Simulation summary

r2SCAN run on MgBeSn2P4 (magnesium beryllium tin phosphide) (space group I-4) finished: electric field gradient V_zz at Mg = -0.43 ×10²¹ V/m², asymmetry parameter η of the Mg EFG tensor = 0.00, size of the Mg NMR quadrupolar coupling C_Q = 2.05 MHz, highest Mg NQR frequency = 0.614 MHz, electric field gradient V_zz at Be = 0.013 ×10²¹ V/m², asymmetry parameter η of the Be EFG tensor = 0.00
r2SCAN run on intermetallic MgNiZn4 (space group Pmma) finished: bare Drude plasma energy = 5.92 eV, lowest of the three principal unscreened plasma energies = 5.48 eV, ħω of the lowest plasmon = 12.33 eV, plasmonic figure of merit −ε′/ε″ at 633 nm = 0.16, solar absorptance at zero transmittance = 29 %, luminous transmittance of a 10 nm thick film = 15 %
r2SCAN run on Sr2MnRh3As4 (strontium manganese rhodium arsenide) (space group P-4m2) finished: worst-axis ρ_0λ = 62.9 ×10⁻¹⁶ Ω m²
r2SCAN run on Fe6Ga2Al (space group C2/m), (010) surface finished: electron work function = 4.70 eV
WC run on LaCo2Ga5 (space group Immm) finished: average DOS within approximately ±0.4 eV of the Fermi level = 0.562 states/eV per atom
r²SCAN+rVV10 run on RhPS4 (space group P-1), at 600 K finished: κ_L along a in a single 100 nm grain = 8.1 W/mK, single-grain lattice thermal conductivity κ_l (b axis, 100 nm grain) = 0.56 W/mK, κ_L along c in a single 100 nm grain = 0.73 W/mK
r2SCAN run on Ag6GeO8S (space group I4_1/amd), neutral sulfur vacancy (VS), S-rich finished: E_form = 8.53 eV
r2SCAN run on Au3SbS3 (space group R3c), at 300 K finished: a-axis phonon thermal conductivity κ_ph = 0.91 W/mK, κ_lat (b axis) = 0.91 W/mK, LTC along the c-axis = 1.3 W/mK
r²SCAN+rVV10 run on SrTl2SiO4 (space group Pmn2_1) finished: in-plane electron mass = 0.40 m₀, density-of-states mass of conduction electrons = 0.65 m₀, effective density of states in the conduction band at room temperature = 1.3e+19 per cm³, energy separation to the next conduction band = 1.37 eV, hole effective mass = 0.70 m₀, in-plane hole mass = 0.53 m₀
r²SCAN+U+rVV10 run on TlFeBr3 (thallium iron bromide) (space group Pnma) finished: VB1–VB2 splitting in the spin channel of the VBM = 0.01 eV
r²SCAN + spin-orbit coupling run on GeIrTe (space group P2_1/c), n-type conduction (remark: The undoped crystal's own electrons and holes change the coefficient by 10 μV/K or more up to 10¹⁸ per cm³ at 900 K, and the second set's often at heavier doping and lower temperature too. Those values hang on the gap, and on giving electrons and holes the same relaxation time. r2SCAN usually makes a gap too narrow. HSE06 gives these bands a gap of 1.32 eV) finished: S (600 K, doping 1e+18 cm⁻³) = -651 μV K⁻¹, S (600 K, doping 1e+19 cm⁻³) = -456 μV K⁻¹, S (600 K, doping 1e+20 cm⁻³) = -285 μV K⁻¹, S (600 K, doping 1e+21 cm⁻³) = -145 μV K⁻¹
r2SCAN run on Tl3Cr2HfS6 (thallium chromium hafnium sulfide) (space group C2/m) finished: number of electrons in occupied 6s states per Tl atom = 1.7, Tl 6s-band center vs. E_F (occupied states) = -5.80 eV, number of electrons in occupied 6p states per Tl atom = 1.1, number of electrons in occupied 3d states per Cr atom = 4.7, Cr 3d-band center vs. E_F (occupied states) = -2.93 eV, number of electrons in occupied 5d states per Hf atom = 2.6
r²SCAN+rVV10 run on CsK3Se2 (cesium potassium selenide) (space group Pmc2_1) finished: electron effective mass along the c axis = 0.30 m₀, effective mass of electrons along the crystallographic b axis = 0.31 m₀, electron effective mass along the a axis = 0.31 m₀
HSE06 + spin-orbit coupling run on zirconium pyroarsenate (space group C2/c), free holes finished: (PF/τ)_max (300 K) = 7.1 ×10¹⁰ W/(m K² s), (PF/τ)_max (600 K) = 11 ×10¹⁰ W/(m K² s), (PF/τ)_max (900 K) = 13 ×10¹⁰ W/(m K² s)
HSE06+BSE run on RhC6N6H3 (space group P-31m), +2.4% biaxial strain in the (0001) plane, other dimensions held finished: lowest bright exciton energy = 5.941 eV, refractive index n at 589 nm with electron-hole interaction = 1.750
r²SCAN+rVV10 run on SrLaSeS (space group R3m) finished: bare Drude plasma energy = 3.74 eV, lowest of the three principal unscreened plasma energies = 3.39 eV, ħω of the lowest plasmon = 1.64 eV, width of the transparent region above the plasmon frequency = 0.00 eV, solar absorptance at zero transmittance = 61 %, luminous transmittance of a 10 nm thick film = 82 %
HSE06 + spin-orbit coupling run on potassium hexahydro-closo-hexaborate (space group Fm-3m), n-type conduction finished: (PF/τ)_max (300 K) = 17 ×10¹⁰ W/(m K² s), (PF/τ)_max (600 K) = 53 ×10¹⁰ W/(m K² s), (PF/τ)_max (900 K) = 82 ×10¹⁰ W/(m K² s)
r²SCAN+rVV10 shifted to the HSE06 gap run on C2H8Cl3CuN (space group P-1) finished: optical absorption edge at 1 μm⁻¹ (direct transitions only) = 3.03 eV, computed energy difference ΔE (absorption onset minus band gap) = 0.24 eV, optical absorption edge at 10 μm⁻¹ (direct transitions only) = 3.47 eV, coefficient of direct absorption for 589 nm light = 0.00 per μm, ideal solar cell efficiency for a 0.5 μm thick absorber with direct absorption only = 3.6 %
r2SCAN run on MnFeSi (manganese iron silicide) (space group Pnma), no spin finished: ΔH_f = 0.13 eV per atom
r²SCAN+rVV10 run on intermetallic Ba3SrPt (space group C2/m) finished: C46 = -2.1 GPa
r²SCAN+rVV10 run on Cd2TeS (space group R3m) finished: energy above the ground-state hull = 52 meV per atom, cohesive energy = 2.66 eV per atom, theoretical density = 5.40 g/cc, heat of formation with spin-orbit effects included = -0.594 eV per atom
r2SCAN run on Ce5C6Br3 (space group C2/m), (2 0 -1) slab, terminated by Br over Ce and, on the other side, terminated by C over C finished: average surface energy of the two slab faces = 0.66 J m-2, half the trace of the mean surface stress tensor (tensile positive) = -0.2 N/m
r2SCAN run on lithium tellurate (space group P4_122), at 600 K finished: a-axis phonon thermal conductivity κ_ph = 2.2 W/mK, κ_lat (b axis) = 2.2 W/mK, LTC along the c-axis = 2.2 W/mK
r²SCAN+rVV10 run on La4SiSb2 (space group I-42d) finished: magnetic moment at the La site = 0.10 μ_B